DFT results

Ba6NO3F2 [C2/m, monoclinic]; r²SCAN+D3(BJ)-ATM; conventional cell volume (Z = 2) 516.4 Å³; volume per atom 21.52 Å³
Ni6Pd2Sn3Sb [Pmm2, orthorhombic]; r²SCAN+rVV10; volume of the unit cell (Z = 1) 190.5 Å³
Mn3HgS2Te2 [P3m1, trigonal]; r²SCAN (remark: not the ground state); conventional cell volume 221.6 Å³; number of atoms in the cell 8
Sr2MnTeO6 [P21/c, monoclinic]; r²SCAN+U; volume of the unit cell 260.8 Å³; number of formula units Z 2
Cu5Zn4Ga [P4/mmm, tetragonal]; r²SCAN; unit-cell volume (10 atoms) 125.8 Å³
Ag4WO5 [I4/m, tetragonal]; PET-OMAD-S (machine-learned potential); unit cell volume 268.0 Å³; number of atoms in the cell 20
HfO2 (hafnium(IV) oxide) [P21/c, monoclinic]; r²SCANh; cell volume (Z = 6) 207.9 Å³
Ta2Co [I4/mcm, tetragonal]; PET-OMat-S (machine-learned potential); unit cell volume (Z = 4) 186.5 Å³; volume per atom 15.54 Å³
SrGe3Si [I4mm, tetragonal]; r²SCAN; conventional cell volume 216.6 Å³; number of atoms in the cell 10; volume per atom 21.66 Å³
In3C [P-3m1, trigonal]; r²SCAN; unit cell volume (Z = 1) 81.84 Å³; volume per atom 20.46 Å³
C25H28O4 [P1, triclinic]; r²SCAN+rVV10; volume of the unit cell 481.6 Å³; number of atoms in the cell 57; volume per atom 8.450 Å³
CsCl-type RuHf; GGA-PBEsol; cell volume V (Z = 1) 32.82 Å³